We ran r2SCAN meta-GGA on SrMnOSe (P2_1/m) and found that its magnetization M is 0.00 μB/atom.
When RbTlMnBr4 (P2_1/m) is calculated with r²SCAN+U+rVV10, the magnetization M is 0.00 μB/atom.
When Ca2LaN (P4/nmm) is calculated with r²SCAN+rVV10, the magnetization M is 0.13 μB/atom.
When Ir2CoAl3 (P4/mmm) is calculated with DFT-LDA, the magnetization M is 0.00 μB/atom.